Computed values

When conduction-band electrons in cubic O6Pb2ScTa (Fm-3m) is calculated with r²SCAN + SOC, the Seebeck coefficient at 600 K and a carrier concentration of 1e+18 cm⁻³ is -541 μV/K, the Seebeck coefficient at 600 K and a carrier concentration of 1e+19 cm⁻³ is -344 μV/K, the Seebeck coefficient at 600 K and a carrier concentration of 1e+20 cm⁻³ is -162 μV/K and the Seebeck coefficient at 600 K and a carrier concentration of 1e+21 cm⁻³ is -53 μV/K.

When p-type conduction in SeSiTh (I4/mmm) is calculated with HSE06 + SOC, the Seebeck coefficient at 600 K and a carrier concentration of 1e+19 cm⁻³ is 33 μV/K.

When p-type conduction in Na8O18Si6Sn (R-3m) is calculated with HSE06 + SOC (remark: The holes are so heavy that they may hop rather than move in bands, which the calculation assumes), the Seebeck coefficient at 600 K and a carrier concentration of 1e+18 cm⁻³ is 851 μV/K, the Seebeck coefficient at 600 K and a carrier concentration of 1e+19 cm⁻³ is 653 μV/K, the Seebeck coefficient at 600 K and a carrier concentration of 1e+20 cm⁻³ is 454 μV/K and the Seebeck coefficient at 600 K and a carrier concentration of 1e+21 cm⁻³ is 256 μV/K.

We ran HSE06 + SOC on holes in SrCaP2 (P-62m) and found that its Seebeck coefficient at 600 K and a carrier concentration of 1e+18 cm⁻³ is 566 μV/K, its Seebeck coefficient at 600 K and a carrier concentration of 1e+19 cm⁻³ is 370 μV/K, its Seebeck coefficient at 600 K and a carrier concentration of 1e+20 cm⁻³ is 187 μV/K and its Seebeck coefficient at 600 K and a carrier concentration of 1e+21 cm⁻³ is 59 μV/K.

We ran HSE06 + SOC on p-type conduction in Mg2N4WZn (I-42m) and found that its Seebeck coefficient at 600 K and a carrier concentration of 1e+18 cm⁻³ is 773 μV/K, its Seebeck coefficient at 600 K and a carrier concentration of 1e+19 cm⁻³ is 574 μV/K, its Seebeck coefficient at 600 K and a carrier concentration of 1e+20 cm⁻³ is 377 μV/K and its Seebeck coefficient at 600 K and a carrier concentration of 1e+21 cm⁻³ is 188 μV/K.

When electrons in Sr2ZnSbP (P21/m) is calculated with r²SCAN + SOC (remark: The undoped crystal's own electrons and holes change the coefficient by 10 μV/K or more up to 10¹⁸ per cm³ at 600 K and up to 10¹⁹ at 900 K, and the second set's often at heavier doping and lower temperature too. Those values, of which some even have their sign reversed, hang on the gap, and on giving electrons and holes the same relaxation time. r2SCAN usually makes a gap too narrow. HSE06 gives these bands a gap of 0.97 eV), the Seebeck coefficient at 600 K and a carrier concentration of 1e+18 cm⁻³ is -623 μV/K, the Seebeck coefficient at 600 K and a carrier concentration of 1e+19 cm⁻³ is -455 μV/K, the Seebeck coefficient at 600 K and a carrier concentration of 1e+20 cm⁻³ is -261 μV/K and the Seebeck coefficient at 600 K and a carrier concentration of 1e+21 cm⁻³ is -94 μV/K.

We ran HSE06 + SOC on p-type conduction in Ga2S3SeZn (P1) and found that its Seebeck coefficient at 600 K and a carrier concentration of 1e+18 cm⁻³ is 659 μV/K, its Seebeck coefficient at 600 K and a carrier concentration of 1e+19 cm⁻³ is 462 μV/K, its Seebeck coefficient at 600 K and a carrier concentration of 1e+20 cm⁻³ is 276 μV/K and its Seebeck coefficient at 600 K and a carrier concentration of 1e+21 cm⁻³ is 134 μV/K.

We ran r²SCAN + SOC on electrons in MgBe2P2 (P-3m1) and found that its Seebeck coefficient at 600 K and a carrier concentration of 1e+18 cm⁻³ is -501 μV/K, its Seebeck coefficient at 600 K and a carrier concentration of 1e+19 cm⁻³ is -305 μV/K and its Seebeck coefficient at 600 K and a carrier concentration of 1e+20 cm⁻³ is -129 μV/K.